crystal & symmetry & case & functional & remark & result \\
\hline
AgGa2AsSe2 & I-4m2 & - & DFT-PBEsol & - & lowest optical phonon frequency at Γ (imaginary shown as negative) 34.62 cm⁻¹ \\
Ti3VPd & Ima2 & - & DFT-r2SCAN & - & unsigned quadrupole coupling constant (QCC) of Pd 83.2 MHz; Pd NQR frequency ν_NQR (highest line) 23.2 MHz \\
O0.6667Hf0.3333 glass & - & H on the O site, mean over sites & DFT-HSE06 & this method failed its lab check; a learned potential made the glass & donor level (+1/0) above E_v 4.82 eV; donor level (+1/0) below E_c 0.79 eV; acceptor level (0/-1) above E_v 4.59 eV; acceptor level (0/-1) below E_c 1.02 eV \\
orthorhombic NbTaK2O6 & Imm2 & - & MS0 & doubtful: it includes the strain energy of another functional's geometry & E_form -2.76 eV atom⁻¹ \\
tetragonal Al4Co5Si & P4/mmm & - & r2SCAN with spin–orbit coupling & - & spin part of the magnetisation 0.18 T \\
double perovskite In2MnNiO6 & - & - & r2SCAN+U & - & √⟨u²⟩ per Cartesian component for Ni at 298 K 0.062 angstrom; √⟨u²⟩ per Cartesian component for Mn at 298 K 0.055 angstrom; √⟨u²⟩ per Cartesian component for In at 298 K 0.069 angstrom; √⟨u²⟩ per Cartesian component for O at 298 K 0.078 angstrom \\
Ge19Se18Te63 glass & - & - & r2SCAN+rVV10 & a learned potential made the glass & ρ 5.189 g/cm3; E-modulus 17.410 GPa; ⟨CN⟩ 2.473; avg. bond length 2.632 angstrom; formation energy 0.016 eV atom⁻¹ \\
tetragonal InY4Se3 & I4/mmm & - & DFT-r2SCAN & - & mass density 5.74 g/cm3; energy relative to competing phases -4 meV/atom; cohesive energy per atom 5.00 eV atom⁻¹; D(E_F) 0.25 per eV per atom \\
orthorhombic PbO2 & Pnma & Cd on the Pb site, 12.5% Cd & DFT-r2SCAN & - & lattice constant a 8.084 angstrom; unit-cell parameter b 3.520 angstrom; unit-cell edge length c 5.602 angstrom; average nearest-neighbor distance at the 7-coordinate dopant site 2.310 angstrom; relative change in mean atomic volume -0.380 % \\
amorphous C56Si44 at 2.299 g/cm³ & - & - & r2SCAN with HSE06's shift & a learned potential made the glass; this method failed a lab check: refractive index & RI at 633 nm 2.811 \\
orthorhombic TlKBr4 & Pnna & - & r2SCAN+rVV10 & - & square root of the a-axis mean-square displacement of Br at 298 K 0.206 angstrom; √⟨u_b²⟩ of Br at 298 K 0.223 angstrom; square root of the c-axis mean-square displacement (MSD) of Br at 298 K 0.218 angstrom \\
Pu2C3-type Lu2C3 & - & - & DFT-r2SCAN & - & E_form -0.37 eV atom⁻¹ \\
trigonal Ca10As6O24S & P-3 & - & DFT-r2SCAN & - & E_form -2.51 eV atom⁻¹ \\
monoclinic CeCaTl2S4 & P2/m & - & DFT-HSE06 & - & theoretical smallest direct gap 1.51 eV; theoretical electronic band gap E_g with SOC included 1.01 eV; theoretical minimum vertical band gap in the presence of SOC 1.39 eV \\
tetragonal Bi4Pt3PdSr2 & P-4m2 & - & r2SCAN+rVV10 & - & theoretical electronic band gap E_g with SOC included 0.00 eV \\
Sc2Pd2Ga3Al & Cm & - & DFT-r2SCAN & - & resistivity–mean free path product along the worst axis 19.9 ×10⁻¹⁶ Ω m² \\
monoclinic NbSe3 & P21/m & - & r2SCAN+rVV10 & - & absorptive part of the interband relative permittivity at 3 eV 11; absorptive part of the interband relative permittivity at 5 eV 10 \\
Sr2Ti3O8 & C2/m & Lu on Ti's site & r2SCAN, against HSE06's band edges & - & position of the defect's donor level below E_CBM 3.50 eV; acceptor ionisation energy (E_A − E_V) 1.07 eV; min(E_T − E_V, E_C − E_T) for the deepest defect level 1.07 eV \\
monoclinic HgSrKI5 & C2/c & - & r2SCAN+rVV10 & - & distance to the convex hull 52 meV/atom; cohesive energy per atom 2.59 eV atom⁻¹; mass density 4.39 g/cm3; formation energy E_f calculated with spin–orbit coupling (SOC) -1.223 eV atom⁻¹ \\
monoclinic Mo8W2Nb & C2/m & - & DFT-r2SCAN & - & hyperbolic spectral bandwidth Δ(ħω) 0.00 eV; interband ε_2 averaged over 800–2500 nm 25 \\
orthorhombic Pd3FeO6 & Cmmm & - & r2SCAN+U & - & conduction-band effective mass 0.91 m_e \\
ScHfN & P-6m2 & at 7.5 GPa & OFR2 & - & atomic volume 14.5 A^3/atom \\
cubic HgNaCs2F6 & Fm-3m & - & DFT-r2SCAN & - & Hg atomic magnetic moment μ(Hg) 0.29 Bohr magnetons; F atomic magnetic moment μ(F) 0.12 Bohr magnetons \\
monoclinic MgYLa & C2/m & - & DFT-r2SCAN & - & E_form -0.03 eV atom⁻¹ \\